{"formula": "NiFe2O4 (Fd-3m, Z = 8)", "source": "measured", "unit cell volume [Å³]": 580}
{"formula": "CuB2O4 (tetragonal, I-42d, 84 atoms per cell)", "source": "measured", "unit cell volume [Å³]": 747}